Calculations on InSeO3F (P-1) (on the lattice of ScSeO3F) with MN15 yield an optical absorption threshold at 10 per micron of 7.122 eV, a reflectance at 589 nm of 7.448 %, a refractive index at 589 nm of 1.751, a k (589 nm) of 0.000, a refractive index at 193 nm of 2.090 and a k (193 nm) of 0.000.
Calculations on MgTiF6 (P-31c) with hybrid DFT (HSE06) yield an optical absorption threshold at 10 per micron of 6.997 eV, a reflectance at 589 nm of 4.394 %, a refractive index at 589 nm of 1.530, a k (589 nm) of 0.000, a refractive index at 193 nm of 1.884 and a k (193 nm) of 0.000.
With DFT (LDA), we obtain for bismuth selenobromide (P21/m, monoclinic) an optical absorption threshold at 10 per micron of 2.135 eV, a reflectance at 589 nm of 39.81 %, a refractive index at 589 nm of 4.374, a k (589 nm) of 0.431, a refractive index at 193 nm of 0.758 and a k (193 nm) of 1.395.
With SCAN, we obtain for AgBGeO4 (I-4) an optical absorption threshold at 10 per micron of 5.011 eV, a reflectance at 589 nm of 8.955 %, a refractive index at 589 nm of 1.854, a k (589 nm) of 0.000, a refractive index at 193 nm of 1.945 and a k (193 nm) of 0.380.
With hybrid DFT (HSE06), we obtain for Pb2Hf2ZrO8 (C2/m) an optical absorption threshold at 10 per micron of 5.155 eV, a reflectance at 589 nm of 12.56 %, a refractive index at 589 nm of 2.098, a k (589 nm) of 0.000, a refractive index at 193 nm of 2.799 and a k (193 nm) of 0.888.
Calculations on Cu2CoI4 (Fmm2, orthorhombic) with DFT-PBEsol yield an optical absorption threshold at 10 per micron of 0.797 eV, a reflectance at 589 nm of 13.73 %, a refractive index at 589 nm of 1.981, a refractive index at 193 nm of 2.469 and a k (193 nm) of 1.388.
Calculations on HgZn5S5Se (P3m1, trigonal) (-2.4% uniaxial strain along [0001]) with DFT-PBEsol yield an optical absorption threshold at 10 per micron of 3.041 eV, a reflectance at 589 nm of 23.46 %, a refractive index at 589 nm of 2.862, a k (589 nm) of 0.201, a refractive index at 193 nm of 2.392 and a k (193 nm) of 1.942.
With DFT (r2SCAN), we obtain for La2FeRhO6 (R-3, rhombohedral) an optical absorption threshold at 10 per micron of 1.369 eV, a reflectance at 589 nm of 17.84 %, a refractive index at 589 nm of 2.422, a k (589 nm) of 0.286, a refractive index at 193 nm of 2.426 and a k (193 nm) of 1.143.